Calculated properties

orthorhombic Ba₃LaTe₄ [Cmmm] was studied in r2SCAN+rVV10, where its L* (CIELAB colour) equals 48, its color coordinate a* equals 0.00, its CIELAB yellow-blue coordinate b* equals -14 and its C*ab equals 14.
Within DFT (r2SCAN), tetragonal YbFe₄Al₈ [I4/mmm] is found to have a L* (CIELAB colour) of 74, a color coordinate a* of 1, a CIELAB yellow-blue coordinate b* of 0.00 and a C*ab of 1.
Within DFT (r2SCAN), tetragonal Sr₄Nb₃O₁₀ [I4/mmm] is found to have a L* (CIELAB colour) of 38, a color coordinate a* of 63, a CIELAB yellow-blue coordinate b* of 27 and a C*ab of 68.
tetragonal ScNi₉Zn₂ [P4/mmm] was studied in DFT (r2SCAN), where its L* (CIELAB colour) equals 84, its color coordinate a* equals 1, its CIELAB yellow-blue coordinate b* equals 8 and its C*ab equals 8.
orthorhombic Sr₃Cu₂Zn₉ [Immm] was studied in DFT (r2SCAN), where its L* (CIELAB colour) equals 84, its color coordinate a* equals -1, its CIELAB yellow-blue coordinate b* equals 6 and its C*ab equals 6.
rhombohedral Mg₄Ag₃Bi [R-3m] was studied in DFT (r2SCAN), where its L* (CIELAB colour) equals 87, its color coordinate a* equals -2, its CIELAB yellow-blue coordinate b* equals 0.00 and its C*ab equals 2.
Within DFT (r2SCAN), monoclinic Li₉Al₄ [C2/m] is found to have a L* (CIELAB colour) of 74, a color coordinate a* of 2, a CIELAB yellow-blue coordinate b* of -6 and a C*ab of 6.
orthorhombic ScPtIn₂ [Cmcm] was studied in DFT (r2SCAN), where its L* (CIELAB colour) equals 77, its color coordinate a* equals 1, its CIELAB yellow-blue coordinate b* equals 0.00 and its C*ab equals 1.
trigonal Sc₆C₂S [P-31m] was studied in DFT (r2SCAN), where its L* (CIELAB colour) equals 61, its color coordinate a* equals 4, its CIELAB yellow-blue coordinate b* equals 0.00 and its C*ab equals 4.
Within DFT (r2SCAN), tetragonal WMnIr₂ [I4/mmm] is found to have a L* (CIELAB colour) of 81, a color coordinate a* of -1, a CIELAB yellow-blue coordinate b* of -1 and a C*ab of 1.
Within DFT (r2SCAN), orthorhombic ZrTaRu [Cmcm] is found to have a L* (CIELAB colour) of 82, a color coordinate a* of 0.00, a CIELAB yellow-blue coordinate b* of 4 and a C*ab of 4.
rhombohedral Ca₄MgNb₃N₈ [R-3m] was studied in DFT (r2SCAN), where its L* (CIELAB colour) equals 60, its color coordinate a* equals 0.00, its CIELAB yellow-blue coordinate b* equals -8 and its C*ab equals 8.
orthorhombic SrMg₅Al₂ [Immm] was studied in DFT (r2SCAN), where its L* (CIELAB colour) equals 87, its color coordinate a* equals 0.00, its CIELAB yellow-blue coordinate b* equals -2 and its C*ab equals 2.
Within DFT (r2SCAN), cubic Fe₂CrAl [Fm-3m] is found to have a L* (CIELAB colour) of 79, a color coordinate a* of 4, a CIELAB yellow-blue coordinate b* of -2 and a C*ab of 4.
Within DFT (r2SCAN), Sc2ZrZnC [P4/mmm] is found to have a L* (CIELAB colour) of 74, a color coordinate a* of -6, a CIELAB yellow-blue coordinate b* of -6 and a C*ab of 9.
cubic Zr₆Pd₇Ga₁₆ [Fm-3m] was studied in DFT (r2SCAN), where its L* (CIELAB colour) equals 80, its color coordinate a* equals -2, its CIELAB yellow-blue coordinate b* equals 3 and its C*ab equals 3.
Within DFT (r2SCAN), Ca4Ga2Al [R-3m] is found to have a L* (CIELAB colour) of 81, a color coordinate a* of -2, a CIELAB yellow-blue coordinate b* of 1 and a C*ab of 3.
Within DFT (r2SCAN), orthorhombic NbVW [Imma] is found to have a L* (CIELAB colour) of 83, a color coordinate a* of 0.00, a CIELAB yellow-blue coordinate b* of 0.00 and a C*ab of 0.00.
tetragonal MgPt₅As [P4/mmm] was studied in DFT (r2SCAN), where its L* (CIELAB colour) equals 85, its color coordinate a* equals -1, its CIELAB yellow-blue coordinate b* equals 1 and its C*ab equals 1.
Cr3Mn5 [Cmmm] was studied in DFT (r2SCAN), where its L* (CIELAB colour) equals 63, its color coordinate a* equals 2, its CIELAB yellow-blue coordinate b* equals -11 and its C*ab equals 11.
orthorhombic HfZr₅Al₂ [Pbam] was studied in DFT (r2SCAN), where its L* (CIELAB colour) equals 80, its color coordinate a* equals -3, its CIELAB yellow-blue coordinate b* equals -1 and its C*ab equals 3.
Within DFT (r2SCAN), Sc3Pd2Ag [P4/mmm] is found to have a L* (CIELAB colour) of 70, a color coordinate a* of 9, a CIELAB yellow-blue coordinate b* of 24 and a C*ab of 25.
orthorhombic MgZrZn₆ [Amm2] was studied in DFT (r2SCAN), where its L* (CIELAB colour) equals 82, its color coordinate a* equals -1, its CIELAB yellow-blue coordinate b* equals 1 and its C*ab equals 1.
GdIr2 [Fd-3m] was studied in DFT (r2SCAN), where its L* (CIELAB colour) equals 85, its color coordinate a* equals 0.00, its CIELAB yellow-blue coordinate b* equals 1 and its C*ab equals 1.